We ran r²SCAN on BaGe$_3$ (I4/mmm, tetragonal) and found that its conventional cell volume is 788.2 Å³ and its number of formula units Z is 8.